DFT results

With DFT (r2SCAN), we obtain for ordered Mg0.2Zn0.8Se (P3m1) an average ħω_LO of 32 meV.